Simulation summary

## Mg2RhBi5 (No. 63)
r2SCAN+rVV10 results
partial DOS of Rh 4d states at E_F per eV and Rh atom: 0.54
partial DOS of Bi 6s states at E_F per eV and Bi atom: 0.038
partial DOS of Bi 6p states at E_F per eV and Bi atom: 0.45

## Li2CoTa3S7 (No. 6)
r2SCAN+rVV10 results
enthalpy of formation: -1.25 eV atom⁻¹

## TiVCo (Cmcm)
DFT-r2SCAN results
interband contribution to ε_2 at 0.5 eV: 52
interband contribution to ε_2 at 0.75 eV: 43
interband contribution to ε_2 at 1 eV: 37
interband contribution to ε_2 at 1.25 eV: 37
interband contribution to ε_2 at 1.5 eV: 33
interband contribution to ε_2 at 2 eV: 28

## Sr3Fe2O4Cl2 (No. 139)
BEEF-vdW results
remark: doubtful: it includes the strain energy of another functional's geometry
enthalpy of formation: -2.18 eV atom⁻¹

## LaAmZr2O7 (No. 74)
DFT-r2SCAN results
m_e*[010]: 14 m0
conduction-band effective mass along a: 21 m0
electron m* (∥ c): 41 m0

## AlN (aluminium nitride), Li-Mg pair (LiAl–MgAl)
DFT-HSE06 results
ε(+/0) − E_v: 0.35 eV
E_c − ε(+/0): 5.25 eV
ε(0/−) − E_v: 0.92 eV
E_c − ε(0/−): 4.68 eV
ε(−/2−) − E_v: 1.59 eV
E_c − ε(−/2−): 4.01 eV

## La6Ir2In (No. 12)
DFT-r2SCAN results
hyperbolic spectral bandwidth Δ(ħω): 0.00 eV
average interband dielectric loss factor ε″ over the 800–2500 nm band: 44

## NaZnP (No. 129), n-type carriers
HSE06 + SOC results
Seebeck coefficient α for a doping density of 1e+18/cm³ at 600 K: -502 μV/K
Seebeck coefficient α for a doping density of 1e+19/cm³ at 600 K: -308 μV/K
Seebeck coefficient α for a doping density of 1e+20/cm³ at 600 K: -139 μV/K
Seebeck coefficient α for a doping density of 1e+21/cm³ at 600 K: -88 μV/K

## Sn3O4 (tritin tetraoxide) (No. 135), n-type carriers
r2SCAN + SOC results
Seebeck coefficient α for a doping density of 1e+18/cm³ at 300 K: -354 μV/K
Seebeck coefficient α for a doping density of 1e+19/cm³ at 300 K: -169 μV/K
Seebeck coefficient α for a doping density of 1e+20/cm³ at 300 K: -49 μV/K

## SnPt2S3Se3 (No. 156), -0.8% biaxial strain in the (0001) plane
r2SCAN+D3(BJ) results
reciprocal of the direction-averaged inverse hole effective mass: 1.497 m0
strain energy: 1.601 meV atom⁻¹
⟨σ_∥⟩ (tension positive): -1.516 GPa

## FeGeSi30 (No. 1)
r2SCAN shifted to the HSE06 gap results
long-wavelength refractive index: 3.71
ion-clamped dielectric constant: 13.7
refractive index at a wavelength of 589 nm: 4.42
static electronic birefringence: 0.043
birefringence (λ = 589 nm): 0.367
photon energy hν at the 1 per micron onset of direct absorption: 1.52 eV

## SrAgRhF6 (No. 149)
DFT-HSE06 results
calculated E_g (direct): 4.32 eV
bandgap calculated with spin–orbit coupling (SOC): 4.22 eV

## BaCaCu (No. 107)
PET-OMAD-S (machine-learned potential) results
lowest ω_opt(Γ) (< 0 if imaginary): 61.83 cm-1

## Cu(001)/CaMoO4(001)
r2SCAN+rVV10 results
remark: this method failed a lab check: a work of adhesion's change between two substrates
interfacial work of separation: 0.650 J/m²
work of adhesion (capped at twice the metal surface energy): 0.655 J/m²
Young contact angle θ_Y: 133 deg

## InGaZnO4 (indium gallium zinc oxide) (No. 10), Zn vacancy defect (VZn), an ordered alloy
DFT-HSE06 results
total magnetization for charge state q = -2: 0 Bohr magnetons

## Na2PuBr6 (Pnnm)
r2SCAN+rVV10 shifted to the HSE06 gap results
index of refraction for a-polarized light (589 nm): 1.95
b-axis refractive index at 589 nm: 2.08
refractive index n in the crystallographic c direction at λ = 589 nm: 1.94

## Rb6Cu2O5 (No. 8)
r2SCAN shifted to the HSE06 gap results
calculated absorption onset energy minus bandgap: 0.00 eV
photon energy hν at the 10 per micron onset of direct absorption: 2.80 eV
direct absorption coefficient at 589 nm: 0.00 per μm
theoretical maximum power conversion efficiency of a 0.5 μm thick solar cell from direct absorption: 7.6 %

## ScRu2Al2 (No. 127), 99Ru Mössbauer spectroscopy
DFT-r2SCAN results
ruthenium isomer shift referenced to metallic ruthenium: -0.31 mm/s
nuclear quadrupole coupling constant of ruthenium: 0.68 mm/s
main component V_zz of the EFG tensor at Ru: 8.74 ×10²¹ V/m²
electric field gradient asymmetry η at the ruthenium nucleus: 0.91

## Mn3Sc3Se8 (No. 166)
r2SCAN shifted to the HSE06 gap results
real part of the refractive index at 589 nm with the electric field perpendicular to c: 2.73
refractive index n in the crystallographic c direction at λ = 589 nm: 2.83

## Li7TaO6 (No. 146)
DFT-HSE06 results
cell parameter a: 5.515 angstrom
lattice parameter c: 14.57 angstrom
density ρ: 4.226 g/cc
mean nearest-neighbour (NN) spacing: 1.917 angstrom
shortest Li–neighbor distance in the first coordination shell: 1.856 angstrom
distance from Li to its farthest first-shell neighbor: 2.065 angstrom

## Sc3AgN (No. 140)
DFT-r2SCAN results
plasma frequency: 2.64 eV
v_F,rms: 2.38 ×10⁵ m/s
ρλ: 19.2 ×10⁻¹⁶ Ω m²
smallest principal plasma frequency: 2.49 eV
largest principal plasma frequency: 2.91 eV
resistivity × MFP along the best axis: 15.5 ×10⁻¹⁶ Ω m²

## (112)-oriented LaZnIn5 surface (No. 123), terminated by 2 In over LaZnIn
DFT-r2SCAN results
isotropic surface stress f (tensile positive): 1.7 N/m

## La2N2S (C2/c)
HSE06 + SOC results
intrinsic thermopower along the most conductive direction at 600 K: 551 μV/K
intrinsic thermopower along the most conductive direction at 900 K: 432 μV/K
intrinsic Seebeck coefficient along the second most conductive axis at 600 K: -676 μV/K
intrinsic Seebeck coefficient along the second most conductive axis at 900 K: -528 μV/K
intrinsic S at T = 600 K along the principal axis with the smallest σ: -971 μV/K
intrinsic S at T = 900 K along the principal axis with the smallest σ: -677 μV/K

## Na2CaSnAs2 (Pmc21)
r2SCAN+rVV10 results
energy above hull (E_hull): 37 meV atom⁻¹
cohesive energy of the solid: 3.05 eV atom⁻¹
density ρ: 3.90 g/cc
ΔE_f with SOC: -0.707 eV atom⁻¹

## RbBaPO4 (rubidium barium orthophosphate) (No. 62)
DFT-r2SCAN results
specific heat at constant volume at 298 K: 0.406 J g⁻¹ K⁻¹

## Nb2VC2 (No. 15)
DFT-r2SCAN results
average volume per atom: 12.3 Å³/atom

## CoPdAgIn (No. 47)
DFT-HSE06 results
magnetic moment: 0.48 Bohr magnetons per atom

## SrMg2Sn2 (No. 139)
DFT-r2SCAN results
average volume per atom: 28.9 Å³/atom

## Mg2MoO5 (No. 63), at 5 GPa
DD-r2SCANH results
calculated minimum direct band gap: 4.118 eV

## Ca2Mg3Cd (No. 194)
DFT-r2SCAN results
lightness (L*): 89
CIELAB a*: 2
CIE b*: 5
chroma C*: 5

## Yb3TlN (No. 221)
DFT-r2SCAN results
plasma frequency: 2.11 eV
v_F,rms: 1.14 ×10⁵ m/s
ρλ: 20.7 ×10⁻¹⁶ Ω m²
current spin polarisation P: 28 %

## BaSn2F6 (C2/c), electrons
HSE06 + SOC results
Seebeck coefficient α for a doping density of 1e+18/cm³ at 300 K: -639 μV/K
Seebeck coefficient α for a doping density of 1e+19/cm³ at 300 K: -441 μV/K
Seebeck coefficient α for a doping density of 1e+20/cm³ at 300 K: -248 μV/K
Seebeck coefficient α for a doping density of 1e+21/cm³ at 300 K: -81 μV/K